Within DFT-r2SCAN, KCeS$_2$ (space group R$\bar{3}$m) is found to have a magnetic moment of 1.0 μB/formula unit.
Within HSEsol, Cs$_2$CrF$_4$ (space group I4/mmm) (remark: not the ground state) is found to have a magnetic moment of 0.00 μB/formula unit.
Within DFT-HSE06, FePd$_2$Al$_3$ (space group P$\bar{3}$m1) (remark: not the ground state) is found to have a magnetic moment of 2.70 μB/formula unit.
CrNbN2 (space group Cm) was studied in DFT-r2SCAN, where its magnetic moment equals 0.00 μB/formula unit.
Within DFT-HSE06, α-calcium fluoride is found to have a magnetic moment of 0.00 μB/formula unit.
Within PBE+U, Na2Mn4Zn2O7 (space group P42/mnm) is found to have a magnetic moment of 0.00 μB/formula unit.
Within r²SCAN+rVV10, Ba2Y9P8 (space group P-3m1) (remark: the magnetic order is undecided) is found to have a magnetic moment of 0.52 μB/formula unit.
Within r²SCAN+rVV10, Ba$_2$Ge$_2$BN (space group Imm2) is found to have a magnetic moment of 0.00 μB/formula unit.
Within r²SCAN+U, Ba2CoMnO4 (space group P-1) is found to have a magnetic moment of 0.00 μB/formula unit.
Er$_2$Zr$_3$Sn$_4$ (space group P2$_1$/c) was studied in DFT-r2SCAN (remark: 4f moments left out), where its magnetic moment equals 0.00 μB/formula unit.
Mg8Pd2Pt (space group Immm) was studied in DFT-r2SCAN, where its magnetic moment equals 0.00 μB/formula unit.
ScMnPb (space group P4/nmm) was studied in DFT-r2SCAN (remark: another spin order may be lower), where its magnetic moment equals 3.87 μB/formula unit.
Within PBEsol+SOC, Mn$_2$CoGa (space group P4mm) (remark: another spin order may be lower) is found to have a magnetic moment of 6.86 μB/formula unit.
Cu2ZrGeS4 (space group P2/m, #10) was studied in DFT-r2SCAN, where its magnetic moment equals 0.00 μB/formula unit.
ReP$_2$O$_7$ (space group R$\bar{3}$) was studied in r²SCANh, where its magnetic moment equals 0.00 μB/formula unit.
Mg$_2$Si$_5$As$_8$ (space group P$\bar{4}$) was studied in DFT-r2SCAN, where its magnetic moment equals 0.00 μB/formula unit.
Ti$_3$TaN$_2$ (space group Cmcm) was studied in DFT-r2SCAN, where its magnetic moment equals 0.00 μB/formula unit.
CrNi$_3$Ir (space group P2$_1$/m) was studied in DFT-r2SCAN, where its magnetic moment equals 0.00 μB/formula unit.
KMo$_3$Te$_3$ (space group P6$_3$/m) was studied in r²SCAN+rVV10, where its magnetic moment equals 0.00 μB/formula unit.
Zn2(NH2)F3 (space group C2) was studied in r²SCAN+rVV10, where its magnetic moment equals 0.00 μB/formula unit.
CuAsTe$_2$ (space group R3m) was studied in DFT-HSE06, where its magnetic moment equals 0.00 μB/formula unit.
Within r²SCAN+rVV10, Si$_3$O$_3$(PO$_4$)$_2$ (space group P$\bar{3}$c1) is found to have a magnetic moment of 0.00 μB/formula unit.
Within r²SCAN+U, KGdNiO$_3$ (space group Cmcm) is found to have a magnetic moment of 0.00 μB/formula unit.
SrAu2Cd5 (space group Immm) was studied in DFT-r2SCAN, where its magnetic moment equals 0.00 μB/formula unit.
Na$_2$Mn$_2$(C$_2$O$_4$)$_3$·2H$_2$O (space group P2$_1$/c) was studied in r²SCAN+U+rVV10, where its magnetic moment equals 0.00 μB/formula unit.
SiH$_2$ (space group Cmcm) was studied in DFT-HSE06, where its magnetic moment equals 0.00 μB/formula unit.
In$_2$SnSe (space group I$\bar{4}$2d) was studied in HSEsol, where its magnetic moment equals 0.00 μB/formula unit.
Within DFT-r2SCAN, CsCuC$_4$O$_4$ (space group Cm) is found to have a magnetic moment of 0.00 μB/formula unit.
Within DFT-r2SCAN, Nd$_3$FeO$_6$ (space group Cmc2$_1$) (remark: 4f moments left out; the magnetic order is undecided) is found to have a magnetic moment of 5.0 μB/formula unit.
CsH$_4$F$_5$ (space group Fdd2) was studied in DFT-r2SCAN, where its magnetic moment equals 0.00 μB/formula unit.
Within DFT-PBE, CuAlCr4S8 (space group F-43m) (remark: other calculations of this phase find no net moment) is found to have a magnetic moment of 11.99 μB/formula unit.
SrGe$_2$S$_2$ (space group P$\bar{3}$m1) was studied in r²SCAN+rVV10, where its magnetic moment equals 0.00 μB/formula unit.